Calculated properties

PBEsol+DMFT gives Ta<sub>4</sub>CoAl<sub>3</sub> in Cm an electronic heat capacity coefficient γ of 22.920 mJ/(mol K²). PBEsol+DMFT predicts that the (101) surface plane of LaCoSb<sub>2</sub> in P4/nmm (11.9 Å thick layer) has an electronic heat capacity coefficient γ of 14.384 mJ/(mol K²). r²SCAN+rVV10 predicts that amorphous Sb39As22Te39 (remark: a learned potential made the glass) has a vibrational entropy at 300 K of 5.75 k_B per atom and a zero-point energy of 19.3 meV/atom. r2SCAN predicts that CaHf<sub>5</sub>N<sub>6</sub> in C2/m has an energy above hull of 28 meV/atom, a cohesive energy of 7.08 eV/atom, a states at Fermi level of 0.24 per eV per atom, an unenhanced Sommerfeld coefficient of 6.7 mJ/(mol K²), a density of 11.84 g/cm³ and a formation energy with spin-orbit coupling of -1.857 eV/atom.